Simulation summary

Calculations on Cr19NdO48 in R3, rhombohedral with r²SCAN+U (remark: 4f moments left out; the magnetic order is undecided) yield a largest atomic moment of 2.31 μB, a magnetisation of 0.03 T and a lead of parallel spins over the best other order of -10 meV per magnetic atom. Calculations on Al2Sc2Y in Cmcm, orthorhombic with r2SCAN yield a formation energy of -0.36 eV/atom. Calculations on Pd3As2S8 in P-3m1, trigonal (at 300 K) with r²SCAN+rVV10 yield a lattice thermal conductivity within one 100 nm grain (a) of 1.6 W/(m K), a lattice thermal conductivity within one 100 nm grain (b) of 1.6 W/(m K) and a lattice thermal conductivity within one 100 nm grain (c) of 1.1 W/(m K). Calculations on Bi2Pd in I4/mcm, tetragonal with r²SCAN+rVV10 yield a density of 12.05 g/cm³, an energy above competing phases of 66 meV/atom, a cohesive energy of 3.34 eV/atom and a states at Fermi level of 0.44 per eV per atom. Measurements on Bi2Pd (froodite, C2/m) find a density of 11.5 g/cm³ (synthetic, measured). Calculations on a (01-15)-oriented surface of Co3MnY2 in R-3m, rhombohedral with r2SCAN yield a surface energy of 1.43 J/m2. Calculations on BaSrMg2Si2 in P4mm (at 600 K) with r2SCAN (remark: metallic, and in good metals electrons carry most of the heat; the lattice part leaves out scattering by electrons, so may be too high) yield a lattice thermal conductivity of 1.8 W/(m K), an isotopically pure lattice thermal conductivity of 1.8 W/(m K), a lattice thermal conductivity in 100 nm grains of 1.4 W/(m K), a lattice thermal diffusivity of 1.2 mm²/s, an isochoric heat capacity of 1.50 MJ/(m³ K) and a heat capacity weighted anharmonic linewidth percent of frequency of 3.8. With MACE-MPA-0 (machine-learned potential), we obtain for InZnTi in P6_3/mmc, hexagonal a bulk modulus of 79 GPa. With r2SCAN, we obtain for BaLaPt2Zn2 in P-3m1 a colour CIELAB (L*) of 79, a colour CIELAB (a*) of 2, a colour CIELAB (b*) of 16 and a colour CIELAB (C*) of 16. Calculations on ScTiCoRh in P4mm with r²SCAN + SOC yield an orbital moments (spins along c, Sc) of -0.004 μB, an orbital moments (spins along c, Ti) of -0.004 μB, an orbital moments (spins along c, Co) of 0.041 μB and an orbital moments (spins along c, Rh) of 0.002 μB. Calculations on Ca2Cu4Ga5 in Immm with r2SCAN yield an interband ε2 (0.5 eV) of 62, an interband ε2 (0.75 eV) of 55, an interband ε2 (1 eV) of 45, an interband ε2 (1.25 eV) of 34, an interband ε2 (1.5 eV) of 23 and an interband ε2 (2 eV) of 18. Calculations on Sr4GeTeI2 in P2/m, monoclinic (-1.5% uniaxial strain along [100]) with r2SCAN yield a lowest optical phonon at the zone centre (negative if imaginary) of 39.91 cm⁻¹. With HSE06, we obtain for VNiO4 in Imma, orthorhombic a sizes of the largest moments within atomic spheres (Ni) of 0.91 μB.